Computed values

[PBEsol] Ge2 Si2 Ti1 V1 in C2, monoclinic: cell volume V (Z = 2) = 167.5 Å³